[DFT-PBEsol] In2AlSb3 [Cc]: unit cell volume (24 atoms) = 785.0 Å³, volume per atom = 32.71 Å³
[r2SCAN+rVV10] Ge3In2Te6 [R-3m, #166]: volume of the unit cell (hexagonal axes) = 948.7 Å³, number of atoms in the cell = 33
[PET-OMat-S (machine-learned potential)] Ba2UMnO6 [Fm-3m, #225]: unit cell volume (40 atoms) = 627.7 Å³, volume per atom = 15.69 Å³
[DFT-r2SCAN] ThGe3 [Pm-3m, #221]: volume of the unit cell (4 atoms) = 84.60 Å³, volume per atom = 21.15 Å³
[DFT-PBEsol] MgPt2In [Fm-3m, #225]: unit cell volume = 263.2 Å³, number of formula units Z = 4
[DFT-r2SCAN] Ta3NbC4 [Pm-3m, #221]: unit cell volume = 89.80 Å³, number of formula units Z = 1
[DFT-HSE06] RbGeON [Ima2, #46]: unit cell volume (Z = 4) = 256.2 Å³
[r2SCAN+rVV10] VSeI [P21/m, #11]: conventional cell volume (Z = 2) = 162.3 Å³, volume per atom = 27.05 Å³
[SevenNet-l3i5 (machine-learned potential)] BaSrZr2O6 [Amm2, #38]: cell volume V (20 atoms) = 302.5 Å³
[DFT-r2SCAN] Sr4Pd3Zn [Pmm2, #25]: volume of the unit cell (Z = 1) = 226.6 Å³, volume per atom = 28.33 Å³
[TM] TaGeAs [I4mm, #107]: unit cell volume = 95.76 Å³, number of atoms in the cell = 6
[r2SCAN+rVV10] Rh2CuGe [Fm-3m, #225]: conventional cell volume (16 atoms) = 206.7 Å³